La₂CoRh₂Ni (C2/m) by PBEsol+DMFT => linear specific heat coefficient γ 15.912 mJ/(mol K²)
Co2N (P42/mnm) by PBEsol+DMFT => linear specific heat coefficient γ 15.189 mJ/(mol K²)
ScMg₁₁Hg (C2/m), element: Sc by r2SCAN, harmonic, at constant volume => harmonic vibrational heat capacity at 298 K calculated with r2SCAN 303 J/(mol K)
V₆CrSi (Pm3̄) by r²SCAN => energy above the ground-state hull 24 meV atom⁻¹, cohesive energy 4.76 eV/atom, density of states at the Fermi energy 0.53 per eV per atom, band value of the electronic specific heat coefficient 10.00 mJ/(mol K²), mass density 6.20 g/cc
Cs₂MoBr₅I (I4mm) by PBEsol+DMFT => linear specific heat coefficient γ 100.17 mJ/(mol K²)
body-centered cubic Nb by r2SCAN with the coupling to phonons => γ (r2SCAN, with SOC correction if any) 8.49 mJ/(mol K²) [experiment: Sommerfeld coefficient = 7.8 mJ/(mol K²) (bcc)]
Ca₃CoC₄ (C2/m), +1% biaxial strain in the (100) plane, other dimensions held by PBEsol+DMFT => linear specific heat coefficient γ 19.656 mJ/(mol K²)
SnVPt₂Se₈ (P2/m) by PBEsol+DMFT => linear specific heat coefficient γ 46.20 mJ/(mol K²)
La3OsSi2 (Pnma) by a learned potential, harmonic, at constant volume, without any electrons' part, on a structure that the potential relaxed and DFT didn't => harmonic vibrational heat capacity at T = 298 K using a machine-learning force field (MLFF) 142.2 J/(mol K)
ScMgPd₂Al₂ (P3̄m1) by r²SCAN => energy above the ground-state hull 82 meV atom⁻¹, cohesive energy 4.24 eV/atom, density of states at the Fermi energy 0.47 per eV per atom, band value of the electronic specific heat coefficient 6.66 mJ/(mol K²), mass density 5.54 g/cc
Mg₄IrPtSi₂ (P6̄m2) by r²SCAN => energy above the ground-state hull 0.0 meV atom⁻¹, cohesive energy 4.29 eV/atom, density of states at the Fermi energy 0.16 per eV per atom, band value of the electronic specific heat coefficient 2.96 mJ/(mol K²), mass density 6.71 g/cc, formation energy per atom including spin-orbit coupling -0.664 eV/atom
Ba₂GdInSe₅ (Cmc2₁) by r2SCAN+rVV10 => heat capacity C_v at 50 K 105.3 J/(mol K), heat capacity C_v at 100 K 175.5 J/(mol K), heat capacity C_v at 200 K 209.7 J/(mol K), heat capacity C_v at 298 K 217.8 J/(mol K), heat capacity C_v at 600 K 223.2 J/(mol K), heat capacity C_v at 1000 K 224.1 J/(mol K)
TiNiAs (Pnma) by PBEsol+DMFT => linear specific heat coefficient γ 6.042 mJ/(mol K²)
Y4IrAl12 (Im-3m) by r²SCAN => energy above the ground-state hull 32 meV atom⁻¹, cohesive energy 4.51 eV/atom, density of states at the Fermi energy 0.27 per eV per atom, band value of the electronic specific heat coefficient 10.7 mJ/(mol K²), mass density 4.54 g/cc, formation energy per atom including spin-orbit coupling -0.584 eV/atom
La2ScPd9 (P4/mmm) by r²SCAN => energy above the ground-state hull 9 meV atom⁻¹, cohesive energy 4.89 eV/atom, density of states at the Fermi energy 0.25 per eV per atom, band value of the electronic specific heat coefficient 7.1 mJ/(mol K²), mass density 10.08 g/cc
ZrCo₄Sn (F4̄3m) by r²SCAN => energy above the ground-state hull 103 meV atom⁻¹, cohesive energy 4.80 eV/atom, density of states at the Fermi energy 1.08 per eV per atom, band value of the electronic specific heat coefficient 15.30 mJ/(mol K²), mass density 8.86 g/cc, formation energy per atom including spin-orbit coupling -0.161 eV/atom
Sr₈Au₂In (C2/m) by r²SCAN => energy above the ground-state hull 74 meV atom⁻¹, cohesive energy 2.52 eV/atom, density of states at the Fermi energy 0.71 per eV per atom, band value of the electronic specific heat coefficient 18.5 mJ/(mol K²), mass density 4.60 g/cc, formation energy per atom including spin-orbit coupling -0.386 eV/atom
PbZnF₆ (R3̄) by r²SCAN => heat capacity C_v at 50 K 43.2 J/(mol K), heat capacity C_v at 100 K 95.2 J/(mol K), heat capacity C_v at 200 K 149.6 J/(mol K), heat capacity C_v at 298 K 172.0 J/(mol K), heat capacity C_v at 600 K 192.0 J/(mol K), heat capacity C_v at 1000 K 196.8 J/(mol K)
Mg2RhCu2 (R-3m) by r²SCAN => energy above the ground-state hull 98 meV atom⁻¹, cohesive energy 3.51 eV/atom, density of states at the Fermi energy 0.37 per eV per atom, band value of the electronic specific heat coefficient 4.35 mJ/(mol K²), mass density 6.49 g/cc
Sc₅Pd₆In (Immm) by r²SCAN => energy above the ground-state hull 7 meV atom⁻¹, cohesive energy 4.82 eV/atom, density of states at the Fermi energy 0.56 per eV per atom, band value of the electronic specific heat coefficient 16.0 mJ/(mol K²), mass density 7.63 g/cc
L12 TiIr3 (Pm-3m), at 10 GPa by PBEsol+DMFT => linear specific heat coefficient γ 6.632 mJ/(mol K²)
CaLa₂Au (Cmcm) by r²SCAN => energy above the ground-state hull 65 meV atom⁻¹, cohesive energy 3.76 eV/atom, density of states at the Fermi energy 0.94 per eV per atom, band value of the electronic specific heat coefficient 8.88 mJ/(mol K²), mass density 6.51 g/cc, formation energy per atom including spin-orbit coupling -0.437 eV/atom
hcp Ru (P6₃/mmc) by r²SCAN => heat capacity C_p at 300 K 23.9 J/(mol K), specific heat c at T = 300 K 0.236 kJ/(kg K), C_el 0.5 J/(mol K) [experiment: heat capacity = 24.2 J/(mol K) (hcp, 293 K)]
TiNi2In (Fm-3m) by r²SCAN => lowest zone-center optical phonon frequency (negative if imaginary) 123.0 cm-1, directionally averaged linear coefficient of thermal expansion (CTE) at 300 K 12.44 ×10⁻⁶ K⁻¹, mode-averaged Grüneisen parameter at T = 300 K 2.138, isobaric heat capacity C_p at T = 300 K 98.76 J/(mol K), entropy (298.15 K) 138.04 J/(mol K)